Computed values

crystal & space group & case & method & result \\
\hline
Ba3In2O6 & I4/mmm & +4.5% shear strain between [110] and [001] & HSE06 & calculated smallest direct gap 2.880 eV; elastic strain energy 4.560 meV per atom; shear stress 1.880 GPa \\
trigonal Al1 As1 In2 Sb2 & P3m1, #156 & (0001) in-plane biaxial strain of +1% & HSE06 & calculated smallest direct gap 0.203 eV; elastic strain energy 2.062 meV per atom; direction-averaged in-plane stress σ$_{ip}$ (positive for tension) 1.057 GPa \\
ZnCN2 & I-42d & -0.5% uniaxial strain along [110] & r2SCAN+D3(BJ)-ATM & calculated smallest direct gap 4.268 eV \\
rock-salt MgS & Fm-3m & - & PBEsol & calculated smallest direct gap 3.706 eV \\